DFT results

According to SevenNet-0+D3(BJ) (machine-learned potential), W2CaBaS8 (space group I-4, tetragonal) has a volume of 25.5 Å³ per atom.
According to r²SCAN+U+rVV10, Tl2Mn2Br7 (space group P-1) has a mean Bader charge (Tl) of 0.80 e, a mean Bader charge (Mn) of 1.34 e and a mean Bader charge (Br) of -0.61 e.
At the r²SCAN with HSE06 band edges level, V on Zn's site in ZnBe2Se3 (space group Cc) (in the growth that favours it most) shows a formation energy with Fermi level at valence band top (charge +2) of 0.44 eV, a formation energy with Fermi level at valence band top (charge +1) of 0.00 eV, a formation energy with Fermi level at valence band top (charge 0) of 1.40 eV, a formation energy with Fermi level at valence band top (charge -1) of 4.54 eV, a formation energy with Fermi level at valence band top (charge -2) of 8.59 eV and a formation energy with Fermi level at valence band top (charge -3) of 12.38 eV.
According to r2SCAN, ScAu4Zn2Al (space group R-3m) has a states at Fermi level with spin-orbit coupling of 0.34 per eV per atom.